Calculated properties

| compound | space group | functional | result |
|---|---|---|---|
| rhombohedral NiGeO₃ | R-3 | r²SCAN+U | theoretical smallest direct band-gap energy Eg,dir 3.80 eV |
| monoclinic CsCuCdO₂ (cesium copper cadmium oxide) | P2/c | HSE | theoretical smallest direct band-gap energy Eg,dir 3.02 eV; theoretical band-gap energy (incl. SOC) 2.79 eV |